r2SCAN gives FeGeMn (I4mm, #107) a unit-cell volume of 78.72 Å³ and a number of formula units Z of 2. r2SCAN predicts that HfNi2Ru4Zn (Amm2, #38) has a unit-cell volume (Z = 2) of 218.5 Å³. PBEsol predicts that CuIn2Sn (Pm, #6) has a unit-cell volume (4 atoms) of 86.24 Å³. HSE06 gives Na5Mo2O8(OH)·H2O (P2_1/m, #11) a unit-cell volume of 558.8 Å³ and a number of atoms in the cell of 40. r²SCAN+U predicts that CeLiO2 (P2_1/c, #14) has a unit-cell volume (16 atoms) of 203.4 Å³ and a volume per atom of 12.71 Å³. r²SCAN+rVV10 predicts that Br5Sn2Tl (I4/mcm, #140) has a unit-cell volume of 979.5 Å³ and a number of atoms in the cell of 32. r2SCAN predicts that B2Ir2Pr (Fddd, #70) has a unit-cell volume (40 atoms) of 606.0 Å³ and a volume per atom of 15.15 Å³. r²SCAN+rVV10 predicts that Pt3Zn4 (R-3m, #166) has a unit-cell volume (hexagonal axes, 21 atoms) of 318.0 Å³ and a volume per atom of 15.14 Å³. PBE predicts that Co6Mn3Nb2Ta (P6_3mc, #186) has a unit-cell volume (24 atoms) of 299.5 Å³. r2SCAN gives Ba4LaAu7F32 (P1) a unit-cell volume (44 atoms) of 743.2 Å³. r2SCAN predicts that FZr (P4_2/mmc, #131) has a unit-cell volume of 64.87 Å³ and a number of formula units Z of 2. LAK gives C2PbSi (R3m, #160) a unit-cell volume (hexagonal axes, Z = 3) of 175.6 Å³. r2SCAN predicts that VPd6Sn (P4/mmm) has a unit-cell volume of 122.4 Å³ and a number of formula units Z of 1. EAM (force field) gives Fe4Ni3Pt2 (Imm2, #44) a unit-cell volume of 208.7 Å³, a number of formula units Z of 2 and a volume per atom of 11.59 Å³. r2SCAN predicts that Ag2Cl9Cs3Pb2 (Cmce, #64) has a unit-cell volume (64 atoms) of 2121 Å³. r2SCAN gives HfPdCu2 (Pmmn) a unit-cell volume of 116.7 Å³ and a number of atoms in the cell of 8.